C₁₁H₂₄Cl₆Ga₂Te₂ (P1̄) was studied in PET-MAD-S 1.6+D3(BJ) (machine-learned potential), where its volume of the unit cell equals 1181 Å³, its number of atoms in the cell equals 90 and its volume per atom equals 13.13 Å³.
Within GGA-PBE, tetragonal barium dicarbide (I4/mmm) is found to have a unit-cell volume of 141.2 Å³ and a number of formula units Z of 2.
Within SevenNet-0 (machine-learned potential), V₄WCr (P4/mmm) is found to have a volume of the unit cell of 80.31 Å³ and a number of atoms in the cell of 6.
hexagonal-diamond germanium (P6₃/mmc) was studied in r2SCAN meta-GGA, where its cell volume equals 91.19 Å³, its number of atoms in the cell equals 4 and its volume per atom equals 22.80 Å³.
YCuPb (P63mc) was studied in GGA-PBEsol, where its unit-cell volume (Z = 2) equals 130.2 Å³.
Within r2SCAN meta-GGA, YZr3N5 (Cm) is found to have a unit-cell volume (Z = 2) of 250.6 Å³.
NbFeCoSi (F4̄3m) was studied in MACE-MPA-0 (machine-learned potential), where its conventional cell volume equals 194.4 Å³, its number of formula units Z equals 4 and its volume per atom equals 12.15 Å³.
Within r²SCAN+rVV10, GeSe2 (P41212) is found to have a unit cell volume of 320.5 Å³ and a number of atoms in the cell of 12.
rutile niobium(IV) oxide (P4₂/mnm) was studied in HSE06 hybrid DFT, where its cell volume V equals 69.63 Å³ and its number of formula units Z equals 2.
CdZn4S5 (R3m) was studied in PET-OMat-S (machine-learned potential), where its volume of the conventional unit cell (hexagonal axes) equals 639.7 Å³ and its number of formula units Z equals 3.
CsRbSnCl₆ (F4̄3m) was studied in GGA-PBE, where its volume of the unit cell equals 1198 Å³, its number of formula units Z equals 4 and its volume per atom equals 33.28 Å³.
GaSe (gallium monoselenide) (Fm3̄m) was studied in GGA-PBEsol, where its unit cell volume equals 160.2 Å³ and its number of formula units Z equals 4.
Zn6SiO8 (P-42m) was studied in HSE06 hybrid DFT, where its unit-cell volume (15 atoms) equals 181.3 Å³ and its volume per atom equals 12.09 Å³.
LiGe (P4₂/n) was studied in r²SCAN+rVV10, where its volume of the conventional unit cell equals 582.7 Å³ and its number of formula units Z equals 16.
Sn₂GeSeTe₂ (P3̄m1) was studied in BLYP, where its cell volume equals 191.9 Å³ and its number of atoms in the cell equals 6.
Within AM05, Ba₂LaTaO₆ (C2/m) is found to have a unit cell volume of 321.2 Å³, a number of atoms in the cell of 20 and a volume per atom of 16.06 Å³.